Calculated properties

Task: estimate the r²SCAN result for Ga3 O8 Sc1 Zn2 in R-3m.
Answer: volume of the unit cell (hexagonal axes) 449.7 Å³ and number of atoms in the cell 42

Task: estimate the r²SCAN result for SrGaBO4 in I-4.
Answer: cell volume (Z = 2) 171.5 Å³

Task: estimate the PET-MAD-S 1.6 (machine-learned potential) result for Al1 Sc2 in P63/mmc.
Answer: unit cell volume (Z = 2) 127.7 Å³

Task: estimate the r²SCAN result for As1 Co1 Ni1 in F-43m.
Answer: unit cell volume (12 atoms) 154.8 Å³ and volume per atom 12.90 Å³

Q: What does r2SCAN+D3(BJ)+SOC give for Ag1 Ir1 Sc2 in P4/mmm?
A: The unit cell volume is 70.45 Å³, the number of atoms in the cell is 4 and the volume per atom is 17.61 Å³.

Q: What does r²SCAN give for RbZnP3O9 in R3?
A: The unit-cell volume (hexagonal axes) is 650.6 Å³ and the number of atoms in the cell is 42.

Q: What does r²SCAN give for Al5 Mn1 Ru4 in P4/mmm?
A: The cell volume (Z = 1) is 134.7 Å³ and the volume per atom is 13.47 Å³.

Q: What does r2SCAN+rVV10 give for N2 Sr4 Te1 in Cmcm?
A: The conventional cell volume is 712.0 Å³ and the number of formula units Z is 4.